Computed values

formula & space group & case & method & result \\
\hline
CuCa2O2Cl & R-3m, no. 166 & - & M06 & calculated lowest direct bandgap 5.286 eV \\
SnAlCuTe4 & I-4, no. 82 & - & evGW@r2SCAN & calculated lowest direct bandgap 1.414 eV \\
IrAgRb2F6 & Fm-3m, no. 225 & - & ωB97X & calculated lowest direct bandgap 9.178 eV \\
Co4NbTa3Ge4 & P-43m, no. 215 & +0.5% uniaxial deformation along [110] & HSE12 & calculated lowest direct bandgap 2.155 eV; total energy per atom referenced to zero strain 0.360 meV/atom; stress along the uniaxial loading direction (positive for tension) 1.550 GPa \\
TaRbF6 & Fm-3m, no. 225 & - & DFT-HSE06 & calculated lowest direct bandgap 8.711 eV \\
GaAlIn2Te4 & P1, no. 1 & - & PBE0 & calculated lowest direct bandgap 1.210 eV \\
Al2Cu2SeS3 & C2, no. 5 & - & B3PW91 & calculated lowest direct bandgap 3.167 eV \\
Pt3SnS8 & C2/m, no. 12 & at the lattice parameters of SnPt3Se8 & HSE06+D3(BJ) & calculated lowest direct bandgap 1.677 eV \\